First-principles data

Crystal & Symmetry & Functional & Remark & Unit-cell volume (hexagonal axes, Z = 3) [Å³] \\
\hline
ScSbNi₂O₆ & R3, #146 & HISS & not the ground state & 320.3 \\